| Compound | Space group | Functional | Result |
|---|---|---|---|
| Cs2NaVO4 | P21/m | r²SCAN | elastic stiffness C46 -2.4 GPa |
| MgNiSi2 | P21/m | r²SCAN | elastic stiffness C46 2.4 GPa |
| Au2CuIn | Pmmn | r²SCAN | elastic stiffness C11 174 GPa; elastic stiffness C12 113 GPa; elastic stiffness C13 119 GPa; elastic stiffness C22 141 GPa; elastic stiffness C23 117 GPa; elastic stiffness C33 118 GPa |
| Cu2 Ga2 Se1 Te3 | C2 | r2SCAN+rVV10 | elastic stiffness C44 39.1 GPa; elastic stiffness C55 26.1 GPa; elastic stiffness C66 40.1 GPa; elastic stiffness C15 -10.4 GPa; elastic stiffness C25 0.5 GPa; elastic stiffness C35 9.6 GPa |
| PbFCl-type HoSF | - | r²SCAN | elastic stiffness C11 203 GPa; elastic stiffness C12 82.2 GPa; elastic stiffness C13 82.3 GPa; elastic stiffness C33 186 GPa; elastic stiffness C44 63.8 GPa; elastic stiffness C66 86.8 GPa |
| Na(H3PO4)(HSO4) | P21 | r2SCAN+rVV10 | elastic stiffness C46 -7.3 GPa |
| Au6 Ge2 Zn1 | C2/m | r²SCAN | elastic stiffness C11 112 GPa; elastic stiffness C12 84.3 GPa; elastic stiffness C13 80.9 GPa; elastic stiffness C22 136 GPa; elastic stiffness C23 79.3 GPa; elastic stiffness C33 119 GPa |
| F1 Mo1 O4 Sm1 | P21/c | r²SCAN | elastic stiffness C11 130 GPa; elastic stiffness C12 66.3 GPa; elastic stiffness C13 60.4 GPa; elastic stiffness C22 134 GPa; elastic stiffness C23 51.9 GPa; elastic stiffness C33 147 GPa |
| V2PdN | Pmmn | r²SCAN | elastic stiffness C11 362 GPa; elastic stiffness C12 129 GPa; elastic stiffness C13 103 GPa; elastic stiffness C22 428 GPa; elastic stiffness C23 146 GPa; elastic stiffness C33 364 GPa |
| Au1 Pd1 Sn2 | P-3m1 | r²SCAN | elastic stiffness C11 129 GPa; elastic stiffness C12 97.7 GPa; elastic stiffness C13 77.5 GPa; elastic stiffness C33 163 GPa; elastic stiffness C44 47.8 GPa; elastic stiffness C14 3.3 GPa |
| Ge4 Li9 | Cmcm | r²SCAN | elastic stiffness C11 81.1 GPa; elastic stiffness C12 28.8 GPa; elastic stiffness C13 -4.6 GPa; elastic stiffness C22 81.3 GPa; elastic stiffness C23 -4.6 GPa; elastic stiffness C33 122 GPa |
| dicalcium ferrite | Ima2 | r2SCAN+U | elastic stiffness C11 207 GPa; elastic stiffness C12 109 GPa; elastic stiffness C13 89.9 GPa; elastic stiffness C22 241 GPa; elastic stiffness C23 81.4 GPa; elastic stiffness C33 224 GPa |
| ScZrCu | Fmmm | r²SCAN | elastic stiffness C44 24.6 GPa; elastic stiffness C55 49.1 GPa; elastic stiffness C66 37.5 GPa |
| Au2 Te3 Zr1 | C2/m | r2SCAN+rVV10 | elastic stiffness C11 100 GPa; elastic stiffness C12 33.4 GPa; elastic stiffness C13 26.0 GPa; elastic stiffness C22 85.7 GPa; elastic stiffness C23 35.7 GPa; elastic stiffness C33 76.0 GPa |
| Pt1 Sc1 Si3 | P2/m | r²SCAN | elastic stiffness C11 224 GPa; elastic stiffness C12 78.7 GPa; elastic stiffness C13 117 GPa; elastic stiffness C22 156 GPa; elastic stiffness C23 90.0 GPa; elastic stiffness C33 303 GPa |
| Ga1 Rh1 Sn1 | F-43m | r²SCAN | elastic stiffness C11 151 GPa; elastic stiffness C12 101 GPa; elastic stiffness C44 31.1 GPa |
| Ba1 O9 S3 | P21 | r²SCAN | elastic stiffness C11 46.5 GPa; elastic stiffness C12 16.6 GPa; elastic stiffness C13 23.0 GPa; elastic stiffness C22 48.2 GPa; elastic stiffness C23 16.5 GPa; elastic stiffness C33 39.8 GPa |
| Cu3 O1 P1 Se3 | Cm | r²SCAN | elastic stiffness C44 34.1 GPa; elastic stiffness C55 29.7 GPa; elastic stiffness C66 12.4 GPa; elastic stiffness C15 -7.0 GPa; elastic stiffness C25 -13.9 GPa; elastic stiffness C35 -9.4 GPa |
| MnTi3Se6 | R-3 | r²SCAN | elastic stiffness C11 119 GPa; elastic stiffness C12 28.0 GPa; elastic stiffness C13 24.3 GPa; elastic stiffness C33 75.4 GPa; elastic stiffness C44 31.8 GPa; elastic stiffness C14 -0.9 GPa |
| C4H6CaN6O8P2 | P21/c | r2SCAN+rVV10 | elastic stiffness C46 5.2 GPa |
| Ir2 Mn1 Ni1 | P4/mmm | r²SCAN | elastic stiffness C11 435 GPa; elastic stiffness C12 177 GPa; elastic stiffness C13 207 GPa; elastic stiffness C33 335 GPa; elastic stiffness C44 199 GPa; elastic stiffness C66 170 GPa |
| Sr3In2P4 | C2/c | r2SCAN+rVV10 | elastic stiffness C44 24.3 GPa; elastic stiffness C55 31.3 GPa; elastic stiffness C66 31.6 GPa; elastic stiffness C15 -2.2 GPa; elastic stiffness C25 -4.6 GPa; elastic stiffness C35 -7.9 GPa |
| As1 Dy1 Se1 | Pnma | r²SCAN | elastic stiffness C11 144 GPa; elastic stiffness C12 41.6 GPa; elastic stiffness C13 43.1 GPa; elastic stiffness C22 164 GPa; elastic stiffness C23 53.9 GPa; elastic stiffness C33 151 GPa |
| Cu4 La2 Zn5 | Fmmm | r²SCAN | elastic stiffness C11 131 GPa; elastic stiffness C12 65.3 GPa; elastic stiffness C13 72.1 GPa; elastic stiffness C22 122 GPa; elastic stiffness C23 62.4 GPa; elastic stiffness C33 136 GPa |
| Au2 Ba1 Ca1 | P4/mmm | r²SCAN | elastic stiffness C11 64.3 GPa; elastic stiffness C12 32.2 GPa; elastic stiffness C13 31.9 GPa; elastic stiffness C33 80.3 GPa; elastic stiffness C44 15.2 GPa; elastic stiffness C66 23.7 GPa |
| La3 O7 Sb1 | Cmcm | r²SCAN | elastic stiffness C11 207 GPa; elastic stiffness C12 97.9 GPa; elastic stiffness C13 91.6 GPa; elastic stiffness C22 240 GPa; elastic stiffness C23 117 GPa; elastic stiffness C33 263 GPa |
| Ba1 In2 O4 | P21/m | r²SCAN | elastic stiffness C44 28.9 GPa; elastic stiffness C55 25.8 GPa; elastic stiffness C66 52.1 GPa; elastic stiffness C15 0.2 GPa; elastic stiffness C25 -1.6 GPa; elastic stiffness C35 0.8 GPa |
| Ir1 Pd5 | Cmmm | r²SCAN | elastic stiffness C11 267 GPa; elastic stiffness C12 169 GPa; elastic stiffness C13 173 GPa; elastic stiffness C22 255 GPa; elastic stiffness C23 171 GPa; elastic stiffness C33 260 GPa |
| Mo1 Rh5 | Cmmm | r²SCAN | elastic stiffness C11 437 GPa; elastic stiffness C12 213 GPa; elastic stiffness C13 204 GPa; elastic stiffness C22 438 GPa; elastic stiffness C23 198 GPa; elastic stiffness C33 439 GPa |
| beta-sodium manganese dioxide | - | r2SCAN+U | elastic stiffness C11 350 GPa; elastic stiffness C12 48.4 GPa; elastic stiffness C13 64.9 GPa; elastic stiffness C22 130 GPa; elastic stiffness C23 47.2 GPa; elastic stiffness C33 215 GPa |
| Ag2 Al2 Sc3 | Cmmm | r²SCAN | elastic stiffness C11 142 GPa; elastic stiffness C12 68.4 GPa; elastic stiffness C13 63.0 GPa; elastic stiffness C22 120 GPa; elastic stiffness C23 49.2 GPa; elastic stiffness C33 115 GPa |
| Tm2S3 | R-3c | r²SCAN | elastic stiffness C11 125 GPa; elastic stiffness C12 68.8 GPa; elastic stiffness C13 59.7 GPa; elastic stiffness C33 115 GPa; elastic stiffness C44 39.3 GPa; elastic stiffness C14 -3.3 GPa |